We ran HSE06 on beta-Ca<sub>2</sub>SiO<sub>4</sub> and found that its conventional cell volume (Z = 4) is 345.5 Å³ and its volume per atom is 12.34 Å³. When VLaBa<sub>2</sub>O<sub>6</sub> (space group #225) is calculated with PET-OMAD-S (machine-learned potential), the unit cell volume (40 atoms) is 609.7 Å³. When Pt<sub>4</sub>Ce<sub>2</sub>Si<sub>2</sub>P (space group #8) is calculated with r2SCAN, the unit cell volume is 678.2 Å³ and the number of formula units Z is 4. We ran SevenNet-l3i5 (machine-learned potential) on Sr2LaBiO6 (space group R-3) and found that its unit cell volume (hexagonal axes, 30 atoms) is 499.6 Å³ and its volume per atom is 16.65 Å³.